{"compound": "PdV₂N", "space_group": "R-3m", "method": "PBEsol", "cell volume V (hexagonal axes) [Å³]": 136.5, "number of atoms in the cell": 12}
{"compound": "AlInO₃", "space_group": "C2/m", "method": "SevenNet-l3i5+D3(BJ) (machine-learned potential)", "unit cell volume (Z = 4) [Å³]": 239.4}
{"compound": "rock-salt chromium nitride", "space_group": "Fm-3m", "method": "SevenNet-0 (machine-learned potential)", "remark": "not the ground state", "unit cell volume (Z = 4) [Å³]": 71.84, "volume per atom [Å³]": 8.980}
{"compound": "BiSbTe₃", "space_group": "C2/m", "method": "r2SCAN+D3(BJ)", "conventional cell volume (Z = 4) [Å³]": 678.5}
{"compound": "Al₃Ru₃NbTi", "space_group": "Pmm2", "method": "PBEsol", "volume of the unit cell [Å³]": 116.8, "number of formula units Z": 1}
{"compound": "InCdCl₃", "space_group": "Pnma", "method": "HSE06+D3", "unit cell volume [Å³]": 566.4, "number of atoms in the cell": 20}
{"compound": "AlSr₂BaO", "space_group": "P4/mmm", "method": "MACE-MPA-0 (machine-learned potential)", "cell volume V [Å³]": 147.7, "number of atoms in the cell": 5, "volume per atom [Å³]": 29.54}
{"compound": "RhZn₃RbSe₅", "space_group": "R3m", "method": "HSE06", "unit cell volume (hexagonal axes, 30 atoms) [Å³]": 704.4}